Simulation summary

Task: estimate the r2SCAN meta-GGA result for Ni6Y3Ge2 in Im-3m (remark: metallic, and in good metals electrons carry most of the heat).
Answer: bulk modulus divided by modulus of rigidity 1.79, longitudinal sound velocity vL 5.36 km s⁻¹, shear-wave speed cs 3.04 km s⁻¹, Debye sound velocity vD 3.38 km s⁻¹, θ_Debye 403 K and lower limit of lattice thermal conductivity 1.0 W/(m·K)

Q: What does HSE06+BSE give for sodium zinc arsenate in I-4 (uniaxial [100] strain of -1%)?
A: The exciton binding energy (lowest direct state) is 0.786 eV, the energy of the lowest optically active exciton is 4.485 eV and the refractive index n at 589 nm with electron-hole interaction is 1.776.